Within DFT-r2SCAN, Y2Mo2O7 [Fd-3m] is found to have a shear modulus of 87 GPa and an elastic modulus of 227 GPa.
calcium iron ruthenium boride (Ca<sub>2</sub>FeRuB<sub>2</sub>) [P-4m2, no. 115] was studied in r2SCAN+rVV10, where its shear modulus equals 36.1 GPa, its elastic modulus equals 85.6 GPa, its Poisson ratio equals 0.19, its density equals 3.81 g cm⁻³, its bulk modulus under hydrostatic loading equals 43.3 GPa and its universal anisotropy index A^U equals 1.6.
Within r2SCAN+rVV10, bismuth zinc titanate [Cm, no. 8] is found to have an average Bi Bader charge of 1.92 e, an average Zn Bader charge of 1.33 e, an average Ti Bader charge of 2.27 e and an average O Bader charge of -1.24 e.
Within DFT-r2SCAN, intermetallic Ba<sub>2</sub>Mg<sub>16</sub>Al [R3m, no. 160] is found to have a Drude plasma frequency of 2.9 eV, an rms electron speed at E<sub>F</sub> of 0.44 ×10⁶ m/s, a DOS at E<sub>F</sub> summed over both spin channels of 0.43 per eV per atom, an electron-phonon coupling parameter λ<sub>ep</sub> of 0.29, a λ<sub>tr</sub> of 0.29 and an energy below which phonons contribute 50% of the transport coupling constant λ<sub>tr</sub> of 17 meV.